DFT results

Q: What does EAM (force field) give for AgAl6 [I4/mmm]?
A: The conventional cell volume (Z = 2) is 232.8 Å³ and the volume per atom is 16.63 Å³.

Q: What does DFT (PBEsol) give for sodium nickel oxide [P21/c, No. 14]?
A: The volume of the conventional unit cell is 78.15 Å³ and the number of atoms in the cell is 8.

Q: What does PET-OMat-S (machine-learned potential) give for Y3ScRh4 [Im-3m]?
A: The cell volume V (16 atoms) is 310.3 Å³.

Task: estimate the DFT (r2SCAN) result for Y3Mg5 [Cmmm, No. 65].
Answer: conventional cell volume (16 atoms) 423.8 Å³

Task: estimate the DFT (PBE) result for tellurium [P4/mmm, No. 123].
Answer: unit cell volume 33.34 Å³, number of atoms in the cell 1 and volume per atom 33.34 Å³

Task: estimate the MACE-MPA-0 (machine-learned potential) result for La2ScAl3O9 [Cmmm, No. 65].
Answer: volume of the unit cell 318.4 Å³, number of atoms in the cell 30 and volume per atom 10.61 Å³

Task: estimate the SevenNet-l3i5 (machine-learned potential) result for Al7P6Sb [R3m, No. 160].
Answer: volume of the unit cell (hexagonal axes, Z = 3) 921.1 Å³

Q: What does r²SCAN+rVV10 give for In2SbSe5 [C2/m, No. 12]?
A: The unit-cell volume is 829.8 Å³ and the number of atoms in the cell is 32.

Q: What does DFT (LDA) give for niobium trialuminide [R-3m, No. 166]?
A: The unit cell volume (hexagonal axes) is 182.5 Å³ and the number of formula units Z is 3.

Q: What does DFT (PBEsol) give for Ga3Al2P2As3 [R3m]?
A: The volume of the unit cell (hexagonal axes) is 651.7 Å³ and the number of formula units Z is 3.

Q: What does PET-OMAD-S (machine-learned potential) give for SbPO5 [C2/c, No. 15]?
A: The cell volume V (28 atoms) is 353.7 Å³.

Task: estimate the DFT (r2SCAN) result for PrRu2B [Pnma, No. 62].
Answer: volume of the unit cell 253.9 Å³ and number of formula units Z 4

Q: What does DFT (r2SCAN) give for CoSn [P6/mmm, No. 191]?
A: The volume of the unit cell (6 atoms) is 102.7 Å³.

Task: estimate the MACE-MPA-0 (machine-learned potential) result for C15 PuNi2 [Fd-3m].
Answer: volume of the unit cell 362.8 Å³ and number of formula units Z 8

Task: estimate the DFT (PBEsol) result for Ba6ScPbO2 [Fm-3m, No. 225].
Answer: volume of the unit cell (Z = 4) 1288 Å³

Task: estimate the PET-OMAD-S (machine-learned potential) result for Al2SiTe [I-42d, No. 122].
Answer: unit cell volume 417.7 Å³ and number of formula units Z 4